Simulation summary

According to r²SCAN, In3AsO7 (C2221, no. 20) (remark: has imaginary modes) has a most imaginary phonon frequency of -73 1/cm, a maximum phonon frequency of 861 1/cm and a maximum ω_LO(Γ) of 861 1/cm.